First-principles data

formula & expt. & method & DMFT luminous transmittance of a 10 nm thick metallic film [%] & calculated paramagnetic-state gap in the dynamical mean-field theory calculation of optical properties [eV] & conductivity spectral weight from 0 to 0.5 eV in DMFT, normalised to its band-theory value [%] & α(5000 nm) from DMFT [per μm] & DMFT-calculated reflectivity R at λ = 5000 nm [%] & flat-surface solar absorptivity calculated by DMFT [%] \\
\hline
FeSi-type manganese monosilicide & band gap 0 eV (a metal, no gap) & r2SCAN+DMFT at 600 K with a fixed double counting & 30 & 0.0 & 86 & 21.0 & 79 & 52.4 \\